Computed values

SevenNet-0+D3(BJ) (machine-learned potential) predicts that Li2PbGeSe4 (space group I-4, #82) has a conventional cell volume of 426.0 Å³ and a number of formula units Z of 2.
DFT (r2SCAN) gives BePdO3 (space group R-3c, #167) a conventional cell volume (hexagonal axes) of 275.1 Å³ and a number of atoms in the cell of 30.
DFT (r2SCAN) gives BaCoO2 (space group C2, #5) a conventional cell volume of 793.9 Å³, a number of atoms in the cell of 48 and a volume per atom of 16.54 Å³.
DFT (r2SCAN) predicts that GdCoGe2 (space group Cmcm, #63) has a conventional cell volume (Z = 4) of 277.0 Å³.
DFT (PBEsol) predicts that AgSbSe (space group Pnma, #62) has a conventional cell volume of 341.6 Å³ and a number of atoms in the cell of 12.
MS2 gives CoNi2Zn (space group P4/mmm) a conventional cell volume (Z = 1) of 43.84 Å³ and a volume per atom of 10.96 Å³.
DFT (r2SCAN) predicts that Li2NiIn8 (space group P4/mmm, #123) has a conventional cell volume of 240.2 Å³ and a number of atoms in the cell of 11.
DFT (PBEsol) gives Ta3WMo (space group C2/m, #12) a conventional cell volume of 333.3 Å³ and a number of formula units Z of 4.
DFT (r2SCAN) predicts that Au4Pd3 (space group I4/mmm, #139) has a conventional cell volume of 229.3 Å³ and a number of atoms in the cell of 14.
DFT (PBE) predicts that LaCrZn4 (space group P-62m, #189) has a conventional cell volume (Z = 3) of 343.1 Å³.
MACE-MPA-0 (machine-learned potential) gives titanium orthosilicate (space group P63mc, #186) (remark: doubtful: the cell's symmetry or starting geometry may have kept it from a lower structure) a conventional cell volume (12 atoms) of 250.1 Å³.
PET-OMAD-S (machine-learned potential) predicts that hafnium(IV) oxide (space group P42/nmc, #137) has a conventional cell volume (6 atoms) of 65.20 Å³ and a volume per atom of 10.87 Å³.